{"formula": "L10 PdAu", "sg": "P4/mmm", "xc": "r2SCAN+rVV10", "energy of mixing from Pd and Au in the Fm-3m structure [meV/atom]": -92.35}